First-principles data

Calculations on CsKI2O6 in Pm with r2SCAN yield a unit cell volume of 190.7 Å³ and a number of formula units Z of 1.

Calculations on Li2Pd3B in P4332 with revPBE+D3 yield a unit cell volume (24 atoms) of 296.4 Å³ and a volume per atom of 12.35 Å³.

With r2SCAN, we obtain for Zn3Hf2O7 in Cmc21 a unit cell volume of 543.4 Å³ and a number of formula units Z of 4.

With PET-OMat-S (machine-learned potential), we obtain for Ni$_5$Pd$_4$Fe$_2$Mn in No. 47 a unit cell volume (Z = 1) of 154.0 Å³.

Calculations on Ge$_2$MgS$_2$Te in No. 156 with r2SCAN yield a unit cell volume of 139.0 Å³ and a number of atoms in the cell of 6.

With PET-OMAD-S (machine-learned potential), we obtain for α-HgS a unit cell volume of 139.4 Å³, a number of atoms in the cell of 6 and a volume per atom of 23.23 Å³.

Calculations on ZnBaO$_2$ in No. 63 with MS1 yield a unit cell volume (16 atoms) of 251.9 Å³.

With HSEsol, we obtain for InSc$_2$Al in No. 63 a unit cell volume of 323.8 Å³ and a number of formula units Z of 4.

Calculations on AlScGaIn$_3$P$_6$ in No. 5 with PBEsol yield a unit cell volume (Z = 2) of 566.2 Å³ and a volume per atom of 23.59 Å³.

With RPBE, we obtain for NbTaC$_2$ in No. 174 a unit cell volume of 150.8 Å³ and a number of formula units Z of 3.

With rVV10, we obtain for C in No. 166 a unit cell volume (hexagonal axes, 12 atoms) of 109.0 Å³.

Calculations on orthorhombic Sb$_2$S$_3$ with SCAN yield a unit cell volume (20 atoms) of 507.4 Å³.

With r2SCAN, we obtain for Na$_4$F in No. 63 a unit cell volume (Z = 8) of 1164 Å³ and a volume per atom of 29.11 Å³.

Calculations on In5AsSe6 in C2 with r2SCAN+rVV10 yield a unit cell volume of 694.6 Å³ and a number of formula units Z of 2.

With SevenNet-l3i5 (machine-learned potential), we obtain for GeSi$_2$O$_6$ in No. 5 a unit cell volume of 245.7 Å³, a number of atoms in the cell of 18 and a volume per atom of 13.65 Å³.

With MACE-MPA-0 (machine-learned potential), we obtain for AlCoRhMn in No. 131 a unit cell volume (Z = 2) of 103.7 Å³.

With PBEsol, we obtain for AlPtCuTi in No. 99 a unit cell volume of 55.66 Å³ and a number of atoms in the cell of 4.

With r2SCAN, we obtain for β-GaNi a unit cell volume (2 atoms) of 23.84 Å³ and a volume per atom of 11.92 Å³.

With r2SCAN, we obtain for GaZn$_2$Fe$_6$ in No. 12 a unit cell volume of 222.8 Å³ and a number of atoms in the cell of 18.

With PET-OMAD-S (machine-learned potential), we obtain for BiYK$_2$S$_4$ in No. 10 a unit cell volume of 206.3 Å³ and a number of atoms in the cell of 8.

With PBEsol, we obtain for GaMnSi in No. 139 a unit cell volume (12 atoms) of 157.9 Å³.

Calculations on Zr3NbC4 in R-3m with r2SCAN yield a unit cell volume (hexagonal axes) of 301.8 Å³ and a number of atoms in the cell of 24.

Calculations on AlSnIr$_2$Zr$_2$ in No. 187 with PBEsol yield a unit cell volume of 103.8 Å³ and a number of formula units Z of 1.

Calculations on cristobalite-type GeO$_2$ in No. 92 with HSE06 yield a unit cell volume of 187.4 Å³ and a number of atoms in the cell of 12.

With MACE-MPA-0 (machine-learned potential), we obtain for La2YLuO6 in Pm a unit cell volume of 152.1 Å³ and a number of atoms in the cell of 10.

With r2SCAN, we obtain for Ga$_6$Ir$_7$Er$_4$ in No. 229 a unit cell volume (Z = 2) of 574.3 Å³.

With PBE, we obtain for hexagonal WC in P-6m2 a unit cell volume (2 atoms) of 21.10 Å³ and a volume per atom of 10.55 Å³.

Calculations on BaLiAs in No. 187 with MS2 yield a unit cell volume (Z = 1) of 80.88 Å³ and a volume per atom of 26.96 Å³.

With r2SCAN, we obtain for CoTcHf$_2$ in No. 225 a unit cell volume of 262.9 Å³ and a number of formula units Z of 4.

With rVV10, we obtain for In$_4$SnTe$_7$ in No. 164 a unit cell volume (12 atoms) of 391.7 Å³.

Calculations on Co2TiIn in Fm-3m with r2SCAN yield a unit cell volume of 224.6 Å³ and a number of formula units Z of 4.

Calculations on NbPt2Zn3 in P4/mmm with PBEsol yield a unit cell volume (Z = 1) of 87.01 Å³.